Calculations on HgMg2O3 (P2/m) with WC yield a cell volume (12 atoms) of 136.4 Å³. Calculations on BiY3O2S4 (Cm) with PBEsol yield a cell volume (Z = 2) of 387.6 Å³. With MACE-MPA-0 (machine-learned potential), we obtain for PtSr2O4 (Cmmm) a cell volume of 238.3 Å³, a number of formula units Z of 2 and a volume per atom of 17.02 Å³. With HSE06, we obtain for rhombohedral BiBa2SbO6 a cell volume (hexagonal axes) of 468.6 Å³, a number of formula units Z of 3 and a volume per atom of 15.62 Å³. Calculations on PbCuAg2 (Pmn21) with PBE+D3 (remark: doubtful: it relaxed to a cell whose proportions differ from the given one's by over 8%) yield a cell volume of 149.7 Å³ and a number of formula units Z of 2. With PBE, we obtain for YMgCu4 (F-43m) a cell volume (24 atoms) of 379.2 Å³ and a volume per atom of 15.80 Å³. Calculations on CuIr8 (I4/mmm) with PET-OMat-S (machine-learned potential) yield a cell volume of 257.8 Å³ and a number of formula units Z of 2. With r²SCAN+rVV10, we obtain for cubic BiRb3 a cell volume of 703.2 Å³ and a number of atoms in the cell of 16. Calculations on WBaSe4 (I41/a) with r2SCAN yield a cell volume (Z = 4) of 785.7 Å³. With r2SCAN, we obtain for IrGaLi4O6 (C2) a cell volume (24 atoms) of 213.6 Å³ and a volume per atom of 8.900 Å³. Calculations on In2B4N3P3 (Amm2) with PBE+D3(BJ) yield a cell volume of 363.0 Å³ and a number of formula units Z of 2. With PET-MAD-S 1.6 (machine-learned potential), we obtain for BaPAs (P21/m) a cell volume of 166.5 Å³ and a number of atoms in the cell of 6. Calculations on Gd3O4 (P-31m) with r2SCAN yield a cell volume (Z = 2) of 217.8 Å³ and a volume per atom of 15.56 Å³. With r2SCAN, we obtain for Al3GaS4 (I-42m) a cell volume of 339.4 Å³ and a number of atoms in the cell of 16. With r2SCAN, we obtain for KSi2O3N (P6322) a cell volume (14 atoms) of 192.9 Å³. Calculations on GaIn2AlN4 (P-42m) with PBE+D3 yield a cell volume of 106.4 Å³ and a number of atoms in the cell of 8. Calculations on TiScN2 (Pmmn) with PBE yield a cell volume of 83.65 Å³ and a number of atoms in the cell of 8. With vdW-DF3-opt1, we obtain for Ag2CaPbCl6 (R3) a cell volume (hexagonal axes) of 777.1 Å³ and a number of formula units Z of 3. With PET-OMat-S (machine-learned potential), we obtain for NiMnF4 (Cmmm) a cell volume of 151.5 Å³ and a number of formula units Z of 2. With PBEsol, we obtain for Li2SiSe3 (Cc) a cell volume (Z = 4) of 538.5 Å³. Calculations on Sn8TlBe7As16 (I-4) with r2SCAN yield a cell volume of 1482 Å³ and a number of formula units Z of 2. With HSE06, we obtain for BiTl3S4 (I4/mmm) a cell volume of 407.4 Å³, a number of atoms in the cell of 16 and a volume per atom of 25.46 Å³. Calculations on KBaScH6 (P-6) with r²SCAN+rVV10 yield a cell volume of 120.1 Å³ and a number of formula units Z of 1. Calculations on C14H19N3O3 (P21) with r²SCAN+rVV10 yield a cell volume (Z = 2) of 705.1 Å³ and a volume per atom of 9.040 Å³. Calculations on Ni2MgGe (Fm-3m) with r2SCAN yield a cell volume (Z = 4) of 199.4 Å³ and a volume per atom of 12.46 Å³. With vdW-DF3-opt2, we obtain for PdSr (R-3m) a cell volume (hexagonal axes) of 395.2 Å³, a number of atoms in the cell of 12 and a volume per atom of 32.94 Å³. Calculations on NbRh3 (Pm-3m) with HSE06 yield a cell volume (Z = 1) of 56.84 Å³ and a volume per atom of 14.21 Å³. Calculations on rock-salt TiC (Fm-3m) with PBEsol yield a cell volume of 79.21 Å³ and a number of atoms in the cell of 8. With BEEF-vdW, we obtain for Ni3Pt5 (R-3m) a cell volume (hexagonal axes) of 345.4 Å³ and a number of formula units Z of 3. Calculations on Ru5Fe3Ir (Imm2) with PET-OMat-S (machine-learned potential) yield a cell volume of 229.8 Å³, a number of atoms in the cell of 18 and a volume per atom of 12.77 Å³. Calculations on scandium aluminate (ScAlO3) (R-3) with LDA yield a cell volume (hexagonal axes) of 293.5 Å³ and a number of formula units Z of 6. Calculations on Mg2BaP2 (P-3m1) with rev-vdW-DF2 yield a cell volume (Z = 1) of 124.4 Å³ and a volume per atom of 24.88 Å³.